First-principles data

We ran r2SCAN meta-GGA on CuScF5 (C2/c) and found that its mean on site force constant (Cu) is 250 N/m, its mean on site force constant (Sc) is 287 N/m and its mean on site force constant (F) is 126 N/m.

We ran HSE06 hybrid DFT on SiGeO4 (P1) (at 2 GPa) and found that its lowest optical phonon at the zone centre (negative if imaginary) is 66.30 cm⁻¹.

When Rb2NaGaI4 (P2/m) is calculated with r²SCAN+rVV10, the band centre from the valence band top (filled shells, I 5p) is -1.53 eV.

When Zr6AlSn (No. 123) is calculated with r2SCAN meta-GGA, the colour CIELAB (L*) is 79, the colour CIELAB (a*) is -1, the colour CIELAB (b*) is -1 and the colour CIELAB (C*) is 1.

We ran r2SCAN meta-GGA on TiVRu2 (No. 123) and found that its field gradient's asymmetry (Ru) is 0.14, its quadrupole coupling size (Ru) is 22.3 MHz and its highest NQR line (Ru) is 6.68 MHz.

We ran r²SCAN with HSE06 band edges on N on O's site in AgMnO4 (P21/c) (site 4e at 0.42 0.62 0.84, in equilibrium with the phases into which the crystal would decompose) (remark: further charges may be stable) and found that its formation energy with Fermi level at valence band top (charge +2) is 3.12 eV, its formation energy with Fermi level at valence band top (charge +1) is 3.66 eV, its formation energy with Fermi level at valence band top (charge 0) is 4.68 eV and its formation energy with Fermi level at valence band top (charge -1) is 5.61 eV.

When CrPd9Ag2 (No. 123) (NM calculation) is calculated with r2SCAN meta-GGA, the volume is 15.0 Å³ per atom.

We ran r2SCAN meta-GGA on SrCaSi3 (No. 63) and found that its colour CIELAB (L*) is 58, its colour CIELAB (a*) is 12, its colour CIELAB (b*) is -14 and its colour CIELAB (C*) is 19.

When W2MoSe2S4(0001) (No. 187) (S-terminated, with W, S and Se beneath) is calculated with r²SCAN+rVV10, the cleavage energy is 15.7 meV/Å² and the tensile surface stress averaged over directions is 0.0 N/m.

When Sc3IrZn2(130) (No. 65) (terminated by 3 Sc, with IrZn2 beneath) is calculated with r2SCAN meta-GGA, the work function is 3.40 eV.

When amorphous Si44C26H24O6 (density 2.116 g/cm³) is calculated with r²SCAN+rVV10 (remark: a learned potential made the glass; this method failed its lab check; its conductivities tend to be low), the Allen-Feldman thermal conductivity (100 K) is 0.292 W/(m K), the Allen-Feldman thermal conductivity (150 K) is 0.422 W/(m K), the Allen-Feldman thermal conductivity (200 K) is 0.513 W/(m K), the Allen-Feldman thermal conductivity (250 K) is 0.578 W/(m K), the Allen-Feldman thermal conductivity (400 K) is 0.686 W/(m K) and the Allen-Feldman thermal conductivity (500 K) is 0.721 W/(m K).

We ran r²SCAN+U shifted to the HSE06 gap on BaMn3(PO4)3 (No. 74) and found that its computed onset above band gap is 0.01 eV, its onset of direct absorption at 10 per μm is 1.87 eV, its direct absorption at 589 nm is 15 per μm and its efficiency of an ideal solar cell 0.5 μm thick by direct absorption is 32.2 %.

We ran r2SCAN meta-GGA on Ba2SrCaAu (P4/mmm) and found that its resistivity times mean free path along worst axis is 40.3 ×10⁻¹⁶ Ω m².

We ran r2SCAN meta-GGA on Ge5SSe3Te(11-20) (No. 160) (film thickness 5.9 Å) and found that its computed smallest direct gap is 1.166 eV.

We ran r²SCAN shifted to the HSE06 gap on PbTi3O7 (No. 11) and found that its refractive index at long wavelengths is 2.33, its electronic permittivity is 5.44, its refractive index at 589 nm is 2.43, its birefringence at long wavelengths is 0.062, its birefringence at 589 nm is 0.076 and its Abbe number is 19.

We ran r²SCAN+rVV10 on NiRu3Sb12 (No. 148) and found that its quadrupole coupling size (Ru) is 36.9 MHz and its highest NQR line (Ru) is 11.1 MHz.